Q: What does PET-OMat-S (machine-learned potential) give for rhombohedral InBNAs (space group R3m)?
A: The lowest optical phonon at the zone centre (negative if imaginary) is 96.12 cm⁻¹.

Task: estimate the r2SCAN shifted to the HSE06 gap result for cubic Pu3NaCs4O12 (space group Im-3m).
Answer: direct absorption at 589 nm 0.00 per μm and efficiency of an ideal solar cell 0.5 μm thick by direct absorption 11.6 %

Q: What does DFT (r2SCAN) give for tetragonal Zn5Au3La (space group P4mm)?
A: The net magnetic moment is 0.00 μB per atom.

Q: What does DFT (r2SCAN) give for the (105) surface of Ti5In4Ga (space group P4/mmm)?
A: The work function is 4.21 eV.

Task: estimate the rVV10 result for HfZrPtS6 (space group Cm) (on the lattice of HfZrPtSe6).
Answer: theoretical smallest direct gap 1.353 eV

Q: What does MS0 give for orthorhombic Ru2Ti3Hf (space group Amm2)?
A: The density of states within about 0.4 eV of the Fermi level is 0.967 states/eV per atom.

Q: What does DFT (PBEsol) give for rhombohedral Ga7As4Sb3 (space group R3m)?
A: The elastic constant C44 is 32.01 GPa, the Poisson's ratio (Hill average) is 0.256, the Vickers hardness (empirical estimate) is 5.234 GPa, the longitudinal speed of sound in a polycrystal is 4.411 km/s, the transverse speed of sound in a polycrystal is 2.526 km/s and the elastic Debye temperature is 285.1 K.

Task: estimate the DFT (PBEsol) result for LaPrNi4In2 (space group C2/m).
Answer: net magnetic moment 0.25 μB per atom